First-principles data

Be3ZnTe4 in P-43m
functional: QSGW with the vertex
bandgap E_g (QSGW + vertex): 3.30 eV
minimum vertical gap E_g,dir at the vertex-corrected QSGW level: 3.30 eV

double perovskite Ca3TeO6
functional: QSGW with the vertex
bandgap E_g (QSGW + vertex): 7.49 eV
minimum vertical gap E_g,dir at the vertex-corrected QSGW level: 7.81 eV